Simulation summary

We ran r2SCAN on Au2ScZr (P4mm) (remark: doubtful: the cell and its end members may not have kept one structure) and found that its alloy formation enthalpy from the P4/nmm parent compounds ZrAu and ScAu is 50.60 meV per atom.